Computed values

When rock salt HfC is calculated with DFT-r2SCAN, the cell volume V (8 atoms) is 99.50 Å³.
When MgHgZn2Se4 (I-42m) is calculated with DFT-r2SCAN, the volume of the unit cell is 402.4 Å³ and the number of formula units Z is 2.
When TaRu5 (Cmmm) is calculated with DFT-HSE06, the unit-cell volume is 168.7 Å³, the number of atoms in the cell is 12 and the volume per atom is 14.05 Å³.
We ran DFT-PBE on Ho2 Mn4 Si5 (Ibam, #72) and found that its cell volume (44 atoms) is 642.0 Å³ and its volume per atom is 14.59 Å³.